DFT results

At the r2SCAN+rVV10 level, non-crystalline Hf0.6Mg0.23Ti0.12Si0.05O1.77 (remark: a learned potential made the glass) shows a mass density of 7.44 g/cm3.
At the r²SCAN level, Ti2Mn2Ru in R-3m (remark: doubtful) shows a ρ of 6.863 g/cm3, a nearest-neighbor distance averaged over all atoms of 2.579 Å, a lattice parameter a of 4.430 Å, a unit-cell parameter c of 13.10 Å and a mean Mn-site bond distance (CN = 14) of 2.861 Å.
At the r²SCAN level, LaCoZn in P-6m2, hexagonal (remark: doubtful: a missing or small moment may come from starting with too little spin, or none) shows a ρ of 7.071 g/cm3, a nearest-neighbor distance averaged over all atoms of 2.665 Å, a lattice parameter a of 4.188 Å, a unit-cell parameter c of 4.070 Å and a mean Co-site bond distance (CN = 3) of 2.418 Å.
According to r2SCAN+rVV10, Co2Se in Cmcm, orthorhombic has a ρ of 6.97 g/cm3.
According to PBEsol, Co2PtPdCuSi in Pmm2, orthorhombic (3:3 superlattice) has a ρ of 10.19 g/cm3, a nearest-neighbor distance averaged over all atoms of 2.371 Å, a lattice parameter a of 3.853 Å, a unit-cell parameter b of 3.873 Å, a unit-cell parameter c of 16.74 Å and an average distance from Si to its 8 nearest neighbors of 2.359 Å.
According to r²SCAN, Sc2CoGaGe in C2/m, monoclinic has a ρ of 5.667 g/cm3, a nearest-neighbor distance averaged over all atoms of 2.534 Å, a lattice parameter a of 9.811 Å, a unit-cell parameter b of 4.004 Å, a unit-cell parameter c of 9.687 Å and a lattice parameter β (conventional cell) of 116.2 °.
According to r²SCAN, Sr4BeSi3B2O14 in P-421m, tetragonal (nonmagnetic calculation) has a ρ of 4.05 g/cm3 and a cohesive energy of the solid of 6.32 eV per atom.
At the r²SCAN level, amorphous Ni70Si30 (remark: a learned potential made the glass) shows a mass density of 7.54 g/cm3.
According to r²SCAN, MgTi2Ta in Cmmm has a ρ of 6.736 g/cm3, a nearest-neighbor distance averaged over all atoms of 2.792 Å, a lattice parameter a of 3.484 Å, a unit-cell parameter b of 4.528 Å, a unit-cell parameter c of 9.405 Å and a mean Ti-site bond distance (CN = 12) of 3.018 Å.
At the r2SCAN+rVV10 level, K4Na2Hg3PbSn2 in Cmcm shows a ρ of 5.28 g/cm3, an energy above the convex hull of competing phases of 42 meV atom⁻¹, a cohesive energy of the solid of 1.78 eV per atom and a total DOS at the Fermi energy of 0.04 per eV per atom.
According to r2SCAN+rVV10, Mo2Te3Se in P3m1, trigonal has a ρ of 7.44 g/cm3, an energy above the convex hull of competing phases of 21 meV atom⁻¹ and a cohesive energy of the solid of 4.10 eV per atom.
At the r2SCAN+rVV10 level, amorphous Ge28As27Te26S19 (remark: a learned potential made the glass) shows a mass density of 4.621 g/cm3, an elastic modulus of 26.522 GPa, a mean coordination number ⟨r⟩ of 2.833, an average bond distance of 2.485 Å and a formation energy relative to the pure elements of -0.016 eV per atom.
At the r²SCAN level, PdCuH in P4/nmm, tetragonal shows a ρ of 9.55 g/cm3, an energy above the convex hull of competing phases of 63 meV atom⁻¹, a cohesive energy of the solid of 3.47 eV per atom and a total DOS at the Fermi energy of 0.23 per eV per atom.
According to r2SCAN+rVV10, non-crystalline Ge0.15As0.35Se0.5 (remark: a learned potential made the glass) has a mass density of 4.42 g/cm3.
At the PBEsol level, MnFeSnF6 in C2, monoclinic shows a ρ of 4.344 g/cm3, a nearest-neighbor distance averaged over all atoms of 2.107 Å, an average distance from Mn to its 6 nearest neighbors of 2.109 Å and an average distance from Fe to its 6 nearest neighbors of 2.063 Å.
At the r²SCAN level, Sr(N3)2 in Fddd shows a ρ of 2.73 g/cm3, an energy above the convex hull of competing phases of 60 meV atom⁻¹ and a cohesive energy of the solid of 4.59 eV per atom. In experiments on Sr(N3)2 (Fddd), the density is 2.73 g/cm³.
According to HSE06+D3, germanium tetrafluoride in I-43m, cubic has a ρ of 3.006 g/cm3, a nearest-neighbor distance averaged over all atoms of 1.690 Å, a shortest bond length from F to its first coordination sphere of 1.690 Å and a longest F–neighbour distance in the first coordination sphere of 1.690 Å. Experimentally, it has a density of 3.148 g/cm³ (solid).
At the r²SCAN level, VSCl in Pmmn shows a ρ of 3.08 g/cm3 and a cohesive energy of the solid of 4.33 eV per atom.
At the r²SCAN level, CaSe2O5 in C2/c shows a ρ of 3.62 g/cm3.
At the r²SCAN level, NiCd2 in Cmcm, orthorhombic shows a ρ of 8.96 g/cm3, an energy above the convex hull of competing phases of 78 meV atom⁻¹, a cohesive energy of the solid of 2.21 eV per atom and a total DOS at the Fermi energy of 0.39 per eV per atom.
At the r2SCAN+rVV10 level, Al2CS in R-3m, rhombohedral shows a ρ of 2.65 g/cm3, an energy above the convex hull of competing phases of -27 meV atom⁻¹ and a cohesive energy of the solid of 5.30 eV per atom.
According to a learned potential, amorphous Si43La37Ta20 oxynitride with 39% N has a mass density of 5.517 g/cm3, an atomic density of 69.708 atoms/nm³ and a mean cationic coordination number of 5.468.
At the r2SCAN+rVV10 level, MgZnS2 in Pna21 shows a ρ of 3.06 g/cm3, an energy above the convex hull of competing phases of 37 meV atom⁻¹ and a cohesive energy of the solid of 3.70 eV per atom.
According to r2SCAN+rVV10, non-crystalline Sb0.27Te0.35Se0.38 has a mass density of 5.457 g/cm3, an average bond distance of 2.732 Å and a formation energy relative to the pure elements of -0.060 eV per atom.
According to a learned potential, non-crystalline silicon aluminum scandium oxynitride (Al/(Si+Al+Sc) = 0.1, Sc/(Si+Al+Sc) = 0.06, N/(N+O) = 0.09) has a mass density of 2.418 g/cm3, an atomic density of 71.174 atoms/nm³ and a mean cationic coordination number of 4.080.
At the r2SCAN+rVV10 level, amorphous Ta16Zr15La5Te64 oxide (remark: a learned potential made the glass) shows a mass density of 5.85 g/cm3.
According to r2SCAN+rVV10, tin diselenide in R-3m, rhombohedral has a ρ of 5.72 g/cm3, an energy above the convex hull of competing phases of 6 meV atom⁻¹ and a cohesive energy of the solid of 3.39 eV per atom. Experimentally, SnSe2 (P-3m1) has a cohesive energy of 3.03 eV per atom (heats of formation). Experimentally, SnSe2 (trigonal, P-3m1) has a density of 6.01 g/cm³.
At the r²SCAN level, SrNbO3 in R-3c shows a ρ of 5.793 g/cm3, a nearest-neighbor distance averaged over all atoms of 2.152 Å, a lattice parameter a of 5.711 Å, a unit-cell parameter c of 13.91 Å and a minimum nearest-neighbour distance for Nb of 2.025 Å.
According to r2SCAN+rVV10, Sr8P5F in I-4 has a ρ of 3.78 g/cm3.
At the r²SCAN level, YFeAl4 in Pmma, orthorhombic shows a ρ of 4.09 g/cm3, an energy above the convex hull of competing phases of 42 meV atom⁻¹, a cohesive energy of the solid of 4.26 eV per atom and a total DOS at the Fermi energy of 0.38 per eV per atom.
According to r²SCAN, cadmium metavanadate in Pbcn, orthorhombic has a ρ of 5.17 g/cm3, an energy above the convex hull of competing phases of 22 meV atom⁻¹ and a cohesive energy of the solid of 5.33 eV per atom. As measured, CdV2O6 (C2/m) has a density of 4280 kg/m³.
At the r2SCAN+rVV10 level, non-crystalline Ge0.06Te0.37Se0.57 (remark: a learned potential made the glass) shows a mass density of 4.937 g/cm3, an elastic modulus of 17.485 GPa, a mean coordination number ⟨r⟩ of 2.204, an average bond distance of 2.546 Å and a formation energy relative to the pure elements of 0.050 eV per atom.